Calculated properties

When a-Si0.89Zr0.11O1.455N0.364 is calculated with r2SCAN+rVV10 (remark: a learned potential made the glass), the vibrational entropy at 300 K is 1.64 k_B per atom and the zero-point energy is 102 meV/atom.
When Cs2PaO4 [I4/mmm] is calculated with r²SCAN, the energy above hull is 24 meV/atom, the cohesive energy is 5.39 eV/atom, the states at Fermi level is 0.24 per eV per atom, the unenhanced Sommerfeld coefficient is 3.99 mJ/(mol K²), the density is 6.23 g/cm³ and the formation energy with spin-orbit coupling is -2.706 eV/atom.
When Rb3Li2ScF9 [P-3m1] is calculated with r²SCAN, the energy above hull is 40 meV/atom, the cohesive energy is 4.35 eV/atom, the states at Fermi level is 0.24 per eV per atom, the unenhanced Sommerfeld coefficient is 8.4 mJ/(mol K²) and the density is 3.81 g/cm³.
We ran r2SCAN+rVV10 on Y4Ni3Bi8 [P-4m2] and found that its energy above hull is 40 meV/atom, its cohesive energy is 4.07 eV/atom, its states at Fermi level is 0.49 per eV per atom, its unenhanced Sommerfeld coefficient is 17.5 mJ/(mol K²), its density is 9.73 g/cm³ and its formation energy with spin-orbit coupling is -0.547 eV/atom.